DFT results

In3AlAs2Sb2 (P3m1)
functional: HISS
V/N: 29.6 Å³/atom